{"formula": "MgRuSi", "sg": "I4mm", "xc": "DFT-r2SCAN", "EFG V_zz (Mg) [×10²¹ V/m²]": -1.05, "η of the EFG at Mg": 0.00, "absolute value of the nuclear quadrupole coupling constant of magnesium [MHz]": 5.03, "highest-frequency Mg NQR line [MHz]": 1.51, "EFG V_zz (Ru) [×10²¹ V/m²]": -1.88, "η of the EFG at Ru": 0.00}
{"formula": "trigonal CdIBr", "sg": "P3m1", "xc": "r2SCAN+rVV10", "EFG V_zz (Br) [×10²¹ V/m²]": -8.57, "η of the EFG at Br": 0.00, "absolute value of the nuclear quadrupole coupling constant of bromine [MHz]": 64.0, "highest-frequency Br NQR line [MHz]": 32.0}
{"formula": "orthorhombic CaPd5Au7", "sg": "Imm2", "xc": "DFT-r2SCAN", "mean imaginary dielectric constant ε₂ due to interband transitions at wavelengths of 800 to 2500 nm": 37}
{"formula": "orthorhombic CdCoSnO4", "sg": "Imma", "xc": "r2SCAN+U", "unsigned on-site spin magnetic moment (Co, w/ SOC) [Bohr magnetons]": 2.62}